Computed values

HISS predicts that GeSi [Pmma, #51] has a computed energy band gap of 1.15 eV. Experimentally, Si0.5Ge0.5 (alloy, amorphous) has an optical gap of 1.45 eV (film, hydrogenated a-Si,Ge:H, about 50 at.% Ge, glow discharge, Tauc plot).

HSE06 hybrid DFT predicts that BaF₅La [C2/c, #15] has a computed energy band gap of 9.31 eV.

HSE06 hybrid DFT gives CaNa₂Se₄Th [P2/m, #10] a computed energy band gap of 2.67 eV.

GW (G0W0 from PBEsol) gives chalcopyrite ZnSiAs2 [I-42d] a computed energy band gap of 1.57 eV. Experimentally, it has a band gap of 1.7 eV (chalcopyrite, 298 K).

HSE06 hybrid DFT predicts that AsGa₂In₃Sb₄ [R3m, #160] (uniaxial [0001] strain of -1.5%) has a computed energy band gap of 0.20 eV.

HSE06 hybrid DFT predicts that BaCdCsGaTe₄ [C2/c, #15] has a computed energy band gap of 1.69 eV.

HSE06 hybrid DFT predicts that O₂SSiZn [Pmc2₁, #26] (pressure: 4 GPa) has a computed energy band gap of 2.93 eV.

r2SCAN+rVV10 predicts that CeLiS₄Y [Imma, #74] has a computed energy band gap of 1.35 eV.